Calculated properties

Calculations on orthorhombic Mg$_{2}$TaN$_{3}$ [#36] with r2SCAN yield a frequency of the highest phonon mode of 886 cm^-1, a maximum longitudinal phonon frequency at the Gamma point of 873 cm^-1, a phonon band center of 411 cm^-1, a first-moment Debye temperature of 788 K, a width of the largest phonon bandgap of 27 cm^-1 and a zero-point energy (ZPE) of 76.4 meV/atom.
With r2SCAN, we obtain for Ag2SiSe3 [P21/c] a frequency of the highest phonon mode of 461 cm^-1, a phonon band center of 153 cm^-1, a first-moment Debye temperature of 293 K, a width of the largest phonon bandgap of 90 cm^-1, a zero-point energy (ZPE) of 28.4 meV/atom and a constant-volume specific heat (Cv, 298 K) of 0.291 J g⁻¹ K⁻¹.
With r2SCAN, we obtain for monoclinic Ga$_{2}$Ti$_{7}$O$_{6}$ [#12] (remark: may be too low, without LO-TO splitting) a frequency of the highest phonon mode of 690 cm^-1.
Calculations on triclinic Ba$_{3}$Nb$_{2}$O$_{2}$(PO$_{4}$)$_{4}$ [#2] with r2SCAN yield a frequency of the highest phonon mode of 1184 cm^-1, a maximum longitudinal phonon frequency at the Gamma point of 1184 cm^-1, a phonon band center of 448 cm^-1, a first-moment Debye temperature of 859 K, a width of the largest phonon bandgap of 176 cm^-1 and a zero-point energy (ZPE) of 83.3 meV/atom.
Calculations on KBePO4 [Pna21] with r2SCAN yield a frequency of the highest phonon mode of 1257 cm^-1, a maximum longitudinal phonon frequency at the Gamma point of 1257 cm^-1, a phonon band center of 507 cm^-1, a first-moment Debye temperature of 973 K, a width of the largest phonon bandgap of 205 cm^-1 and a zero-point energy (ZPE) of 94.4 meV/atom.
With r2SCAN, we obtain for TaO2 [I41/a] a frequency of the highest phonon mode of 791 cm^-1, a phonon band center of 353 cm^-1, a first-moment Debye temperature of 677 K, a width of the largest phonon bandgap of 82 cm^-1, a zero-point energy (ZPE) of 65.6 meV/atom and a constant-volume specific heat (Cv, 298 K) of 0.270 J g⁻¹ K⁻¹.
Calculations on monoclinic K$_{2}$C$_{2}$O$_{4}$·H$_{2}$O [#15] with r2SCAN yield a frequency of the highest phonon mode of 3408 cm^-1, a maximum longitudinal phonon frequency at the Gamma point of 3408 cm^-1, a phonon band center of 708 cm^-1, a first-moment Debye temperature of 1359 K, a width of the largest phonon bandgap of 1638 cm^-1 and a zero-point energy (ZPE) of 131.7 meV/atom.
With r2SCAN+U, we obtain for triclinic LuV$_{2}$O$_{6}$ [#2] a frequency of the highest phonon mode of 928 cm^-1, a maximum longitudinal phonon frequency at the Gamma point of 917 cm^-1, a phonon band center of 390 cm^-1, a first-moment Debye temperature of 748 K, a width of the largest phonon bandgap of 0 cm^-1 and a zero-point energy (ZPE) of 72.5 meV/atom.
Calculations on tetragonal BaNd$_{2}$PdO$_{5}$ [#127] with r2SCAN yield a frequency of the highest phonon mode of 689 cm^-1, a phonon band center of 270 cm^-1, a first-moment Debye temperature of 518 K, a width of the largest phonon bandgap of 122 cm^-1, a zero-point energy (ZPE) of 50.2 meV/atom and a constant-volume specific heat (Cv, 298 K) of 0.309 J g⁻¹ K⁻¹.
With r2SCAN, we obtain for KAgO [I4/mmm] a frequency of the highest phonon mode of 547 cm^-1, a maximum longitudinal phonon frequency at the Gamma point of 547 cm^-1, a phonon band center of 206 cm^-1, a first-moment Debye temperature of 396 K, a width of the largest phonon bandgap of 131 cm^-1 and a zero-point energy (ZPE) of 38.4 meV/atom.
Calculations on hexagonal CaRuO$_{3}$ [#182] with r2SCAN (remark: has imaginary modes; may be too low, without LO-TO splitting) yield a frequency of the highest phonon mode of 682 cm^-1.
Calculations on tetragonal AgScCr$_{2}$O$_{8}$ [#119] with r2SCAN yield a frequency of the highest phonon mode of 989 cm^-1, a maximum longitudinal phonon frequency at the Gamma point of 967 cm^-1, a phonon band center of 379 cm^-1, a first-moment Debye temperature of 726 K, a width of the largest phonon bandgap of 357 cm^-1 and a zero-point energy (ZPE) of 70.4 meV/atom.